DFT results

Calculations on Bi2MgF12 (P-1) with r2SCAN with spin–orbit coupling yield a valence-band spin splitting of 0.00 meV, a coefficient α of the SOC-induced valence-band spin splitting of 0.00 eV Å, a conduction-band spin splitting of 0.00 meV and a spin-splitting parameter α of the conduction band of 0.00 eV Å.

Calculations on monoclinic Sn2Cd2As3P (C2) with r2SCAN with spin–orbit coupling yield a valence-band spin splitting of 6 meV, a coefficient α of the SOC-induced valence-band spin splitting of 1.1 eV Å, a conduction-band spin splitting of 3 meV and a spin-splitting parameter α of the conduction band of 1.0 eV Å.

With r2SCAN with spin–orbit coupling, we obtain for monoclinic PtBa8Si2O14 (C2/m) a valence-band spin splitting of 0.00 meV, a coefficient α of the SOC-induced valence-band spin splitting of 0.00 eV Å, a conduction-band spin splitting of 0.00 meV and a spin-splitting parameter α of the conduction band of 0.00 eV Å.

With r2SCAN with spin–orbit coupling, we obtain for monoclinic C16H16ClNO3 (P21) a valence-band spin splitting of 0.00 meV and a conduction-band spin splitting of 0.00 meV.

Calculations on tetragonal Cu2RaS2 (I4/mmm) with r2SCAN with spin–orbit coupling yield a valence-band spin splitting of 0.00 meV, a coefficient α of the SOC-induced valence-band spin splitting of 0.00 eV Å, a conduction-band spin splitting of 0.00 meV and a spin-splitting parameter α of the conduction band of 0.00 eV Å.

With r2SCAN with spin–orbit coupling, we obtain for hexagonal SbTeCl (P63mc) a valence-band spin splitting of 120 meV, a coefficient α of the SOC-induced valence-band spin splitting of 1.1 eV Å, a conduction-band spin splitting of 0.00 meV and a spin-splitting parameter α of the conduction band of 0.15 eV Å.

With r2SCAN with spin–orbit coupling, we obtain for triclinic C9H6Br3N (P-1) a valence-band spin splitting of 0.00 meV, a coefficient α of the SOC-induced valence-band spin splitting of 0.00 eV Å, a conduction-band spin splitting of 0.00 meV and a spin-splitting parameter α of the conduction band of 0.00 eV Å.

Calculations on monoclinic Tl3I2Cl (C2/c) with r2SCAN with spin–orbit coupling yield a valence-band spin splitting of 0.00 meV, a coefficient α of the SOC-induced valence-band spin splitting of 0.00 eV Å, a conduction-band spin splitting of 0.00 meV and a spin-splitting parameter α of the conduction band of 0.00 eV Å.

Calculations on rhombohedral TiBi2SrO6 (R3) with r2SCAN with spin–orbit coupling yield a valence-band spin splitting of 22 meV and a conduction-band spin splitting of 460 meV.

With r2SCAN with spin–orbit coupling, we obtain for Sn3(PO4)2 (C2/c) a valence-band spin splitting of 0.00 meV, a coefficient α of the SOC-induced valence-band spin splitting of 0.00 eV Å, a conduction-band spin splitting of 0.00 meV and a spin-splitting parameter α of the conduction band of 0.00 eV Å.

Calculations on triclinic C7H13ClN2O (P-1) with r2SCAN with spin–orbit coupling yield a valence-band spin splitting of 0.00 meV, a coefficient α of the SOC-induced valence-band spin splitting of 0.00 eV Å, a conduction-band spin splitting of 0.00 meV and a spin-splitting parameter α of the conduction band of 0.00 eV Å.

With r2SCAN with spin–orbit coupling, we obtain for orthorhombic MgKRbH4 (Cmcm) a valence-band spin splitting of 0.00 meV, a coefficient α of the SOC-induced valence-band spin splitting of 0.00 eV Å, a conduction-band spin splitting of 0.00 meV and a spin-splitting parameter α of the conduction band of 0.00 eV Å.

With r2SCAN with spin–orbit coupling, we obtain for triclinic C15H12F3N3 (P-1) a valence-band spin splitting of 0.00 meV, a coefficient α of the SOC-induced valence-band spin splitting of 0.00 eV Å, a conduction-band spin splitting of 0.00 meV and a spin-splitting parameter α of the conduction band of 0.00 eV Å.

With r2SCAN with spin–orbit coupling, we obtain for cubic Ag2O (Pn-3m) a valence-band spin splitting of 0.00 meV, a coefficient α of the SOC-induced valence-band spin splitting of 0.00 eV Å, a conduction-band spin splitting of 0.00 meV and a spin-splitting parameter α of the conduction band of 0.00 eV Å.

With r2SCAN with spin–orbit coupling, we obtain for rhombohedral PaBa3NaO6 (R-3c) a valence-band spin splitting of 0.00 meV, a coefficient α of the SOC-induced valence-band spin splitting of 0.00 eV Å, a conduction-band spin splitting of 0.00 meV and a spin-splitting parameter α of the conduction band of 0.00 eV Å.

With r2SCAN with spin–orbit coupling, we obtain for orthorhombic chlorotrifluoromethane (Cmc21) a valence-band spin splitting of 10 meV and a conduction-band spin splitting of 0.00 meV.

With r2SCAN with spin–orbit coupling, we obtain for orthorhombic Cd3MgO4 (Cmmm) a valence-band spin splitting of 0.00 meV, a coefficient α of the SOC-induced valence-band spin splitting of 0.00 eV Å, a conduction-band spin splitting of 0.00 meV and a spin-splitting parameter α of the conduction band of 0.00 eV Å.

With r2SCAN with spin–orbit coupling, we obtain for cubic TlKCs2Cl6 (Fm-3m) a valence-band spin splitting of 0.00 meV, a coefficient α of the SOC-induced valence-band spin splitting of 0.00 eV Å, a conduction-band spin splitting of 0.00 meV and a spin-splitting parameter α of the conduction band of 0.00 eV Å.

With r2SCAN with spin–orbit coupling, we obtain for rhombohedral Ag2GeTeO6 (R3) a valence-band spin splitting of 5 meV and a conduction-band spin splitting of 0.00 meV.

Calculations on C7H18Br2N4OPdS (P-1) with r2SCAN with spin–orbit coupling yield a valence-band spin splitting of 0.00 meV, a coefficient α of the SOC-induced valence-band spin splitting of 0.00 eV Å, a conduction-band spin splitting of 0.00 meV and a spin-splitting parameter α of the conduction band of 0.00 eV Å.

With r2SCAN with spin–orbit coupling, we obtain for orthorhombic LaOS (Cmce) a valence-band spin splitting of 0.00 meV, a coefficient α of the SOC-induced valence-band spin splitting of 0.00 eV Å, a conduction-band spin splitting of 0.00 meV and a spin-splitting parameter α of the conduction band of 0.00 eV Å.

Calculations on orthorhombic bismuth selenobromide (Pnma) with r2SCAN with spin–orbit coupling yield a valence-band spin splitting of 0.00 meV, a coefficient α of the SOC-induced valence-band spin splitting of 0.00 eV Å, a conduction-band spin splitting of 0.00 meV and a spin-splitting parameter α of the conduction band of 0.00 eV Å.

Calculations on orthorhombic RuCa2P4 (Pbca) with r2SCAN with spin–orbit coupling yield a valence-band spin splitting of 0.00 meV, a coefficient α of the SOC-induced valence-band spin splitting of 0.00 eV Å, a conduction-band spin splitting of 0.00 meV and a spin-splitting parameter α of the conduction band of 0.00 eV Å.

With r2SCAN with spin–orbit coupling, we obtain for orthorhombic Hf2Sb2S7 (Imm2) a valence-band spin splitting of 4 meV and a conduction-band spin splitting of 5 meV.

Calculations on trigonal zinc oxide (P3m1) with r2SCAN with spin–orbit coupling yield a valence-band spin splitting of 0.00 meV and a conduction-band spin splitting of 0.00 meV.

With r2SCAN with spin–orbit coupling, we obtain for KBa4Bi3O (I4/mcm) a valence-band spin splitting of 0.00 meV, a coefficient α of the SOC-induced valence-band spin splitting of 0.00 eV Å, a conduction-band spin splitting of 0.00 meV and a spin-splitting parameter α of the conduction band of 0.00 eV Å.

With r2SCAN with spin–orbit coupling, we obtain for monoclinic Ge3Cl5F (Cm) a valence-band spin splitting of 17 meV, a coefficient α of the SOC-induced valence-band spin splitting of 0.07 eV Å, a conduction-band spin splitting of 26 meV and a spin-splitting parameter α of the conduction band of 0.17 eV Å.

Calculations on triclinic C7H5N3O2 (P-1) with r2SCAN with spin–orbit coupling yield a valence-band spin splitting of 0.00 meV, a coefficient α of the SOC-induced valence-band spin splitting of 0.00 eV Å, a conduction-band spin splitting of 0.00 meV and a spin-splitting parameter α of the conduction band of 0.00 eV Å.

Calculations on BaAg2Te2 (Pnma) with r2SCAN with spin–orbit coupling yield a valence-band spin splitting of 0.00 meV, a coefficient α of the SOC-induced valence-band spin splitting of 0.00 eV Å, a conduction-band spin splitting of 0.00 meV and a spin-splitting parameter α of the conduction band of 0.00 eV Å.

Calculations on tetragonal selenium dioxide (P41212) with r2SCAN with spin–orbit coupling yield a valence-band spin splitting of 0.00 meV and a conduction-band spin splitting of 78 meV.

With r2SCAN with spin–orbit coupling, we obtain for monoclinic lanthanum scandium borate (C2/c) a valence-band spin splitting of 0.00 meV, a coefficient α of the SOC-induced valence-band spin splitting of 0.00 eV Å, a conduction-band spin splitting of 0.00 meV and a spin-splitting parameter α of the conduction band of 0.00 eV Å.

Calculations on Cs2LiIrBr6 (P-3m1) with r2SCAN with spin–orbit coupling yield a valence-band spin splitting of 0.00 meV, a coefficient α of the SOC-induced valence-band spin splitting of 0.00 eV Å, a conduction-band spin splitting of 0.00 meV and a spin-splitting parameter α of the conduction band of 0.00 eV Å.